At the TPSS level, ScAgSe2 in P3m1 shows a unit-cell volume of 96.12 Å³ and a number of atoms in the cell of 4.
At the r2SCAN level, Cd4Se3Te in Pmm2 shows a unit-cell volume (8 atoms) of 243.2 Å³.
According to PBE, AlBP2 in P3m1 has a unit-cell volume (Z = 1) of 65.35 Å³.
At the PBE level, Ge2InGa3S8 in C222 shows a unit-cell volume of 557.7 Å³, a number of formula units Z of 2 and a volume per atom of 19.92 Å³.
According to r²SCAN+rVV10, C11H13ClN2O2 in P21 has a unit-cell volume of 548.7 Å³ and a number of atoms in the cell of 58.
According to SevenNet-l3i5 (machine-learned potential), NiSnN2 in I-42d has a unit-cell volume of 213.1 Å³, a number of formula units Z of 4 and a volume per atom of 13.32 Å³.
At the r2SCAN level, Co2NiPt3 in Cmmm shows a unit-cell volume (24 atoms) of 318.7 Å³.
According to r2SCAN, Sc2TiN3 in I4/mmm has a unit-cell volume of 127.9 Å³, a number of formula units Z of 2 and a volume per atom of 10.66 Å³.